According to r2SCAN+U shifted to the HSE06 gap, TlFeTeO6 in P-31c has a refractive index perpendicular to the c axis at 589 nm of 2.33 and a refractive index n_c at 589 nm of 2.27.
According to r2SCAN shifted to the HSE06 gap, In(SO4)(OH) in C2/c has a principal refractive index at 589 nm (28° from a) of 1.64, a n (λ = 589 nm, E at 58° to c) of 1.65 and a refractive index along the b axis at 589 nm of 1.66.
According to r2SCAN shifted to the HSE06 gap, MgGaCrS4 in Imma has a refractive index for 589 nm light polarised parallel to the a-axis of 2.73, a refractive index along the b axis at 589 nm of 2.80 and a refractive index n_c at 589 nm of 2.76.
At the r2SCAN+rVV10 shifted to the HSE06 gap level, Rb2PtAs2S6 in P-3 shows a refractive index perpendicular to the c axis at 589 nm of 3.19 and a refractive index n_c at 589 nm of 2.58.
At the r2SCAN shifted to the HSE06 gap level, Sr2Ti3O8 in C2/m shows a refractive index for 589 nm light polarised parallel to the a-axis of 2.00, a refractive index along the b axis at 589 nm of 2.13 and a n(589 nm, E ⊥ ab) of 2.14.
According to r2SCAN shifted to the HSE06 gap, MnCr2Se4 in C2/m has a principal refractive index at 589 nm (15° from a) of 3.80, a n (λ = 589 nm, E at 12° to c) of 4.35 and a refractive index along the b axis at 589 nm of 4.46.
According to r2SCAN shifted to the HSE06 gap, TlHSeO3 in P-1 has a n (λ = 589 nm, E at 13° to c) of 1.98, a principal refractive index at 589 nm (39° from a) of 2.00 and a refractive index at 589 nm in a direction 31° from the b axis of 2.08.
At the r2SCAN+U shifted to the HSE06 gap level, Ca3Co2Te2O12 in P1 shows a principal refractive index at 589 nm (43° from a) of 2.11, a n (λ = 589 nm, E at 5° to c) of 2.16 and a refractive index at 589 nm in a direction 45° from the b axis of 2.47.
At the r2SCAN shifted to the HSE06 gap level, Na2ErWO4(PO4) in Ibca shows a refractive index for 589 nm light polarised parallel to the a-axis of 1.71, a refractive index along the b axis at 589 nm of 1.75 and a refractive index n_c at 589 nm of 1.72.
According to r2SCAN shifted to the HSE06 gap, HfGeO4 in I41/amd has a refractive index perpendicular to the c axis at 589 nm of 1.92 and a refractive index n_c at 589 nm of 2.01.
At the r2SCAN shifted to the HSE06 gap level, MgThSe3 in Cmcm shows a refractive index for 589 nm light polarised parallel to the a-axis of 3.11, a refractive index along the b axis at 589 nm of 2.92 and a refractive index n_c at 589 nm of 3.07.
At the r2SCAN+U shifted to the HSE06 gap level, Ni3Pa2O8 in C2/m shows a n (λ = 589 nm, E at 17° to c) of 2.13, a refractive index at 589 nm in a direction 14° from the b axis of 2.27 and a principal refractive index at 589 nm (21° from a) of 2.27.
According to r2SCAN+rVV10 shifted to the HSE06 gap, gamma-Zr(H2PO4)(PO4)·2H2O has a refractive index along the b axis at 589 nm of 1.58, a n (λ = 589 nm, E at 22° to c) of 1.58 and a principal refractive index at 589 nm (11° from a) of 1.60.
According to r2SCAN+rVV10 shifted to the HSE06 gap, TlHgO in C2/m has a refractive index along the b axis at 589 nm of 3.28, a n (λ = 589 nm, E at 11° to c) of 3.47 and a principal refractive index at 589 nm (13° from a) of 3.51.
At the r2SCAN+rVV10 shifted to the HSE06 gap level, C16H10F10KNO in P-1 shows a refractive index at 589 nm in a direction 21° from the b axis of 1.51, a principal refractive index at 589 nm (29° from a) of 1.67 and a n (λ = 589 nm, E at 31° to c) of 1.87.
According to r2SCAN shifted to the HSE06 gap, Ba4GaON3 in Pbca has a refractive index for 589 nm light polarised parallel to the a-axis of 2.52, a refractive index along the b axis at 589 nm of 2.58 and a refractive index n_c at 589 nm of 2.53.